First-principles data

Calculations on monoclinic Cs$_2$NaLi$_2$Br$_5$ in No. 12 with HSE06 yield a cell volume V of 664.5 Å³ and a number of formula units Z of 2.
With MACE-MPA-0 (machine-learned potential), we obtain for cubic Pb$_2$ZrTiO$_6$ in No. 225 a cell volume V of 545.9 Å³ and a number of atoms in the cell of 40.
Calculations on tetragonal MnFe$_2$PdNi$_2$ in No. 99 with HSEsol (remark: doubtful: it relaxed to a cell whose proportions differ from the given one's by over 8%) yield a unit cell volume (Z = 1) of 75.96 Å³.
With PET-OMat-S+D3(BJ) (machine-learned potential), we obtain for K2CeAg2S4 in C2/m a unit cell volume (Z = 2) of 426.2 Å³ and a volume per atom of 23.68 Å³.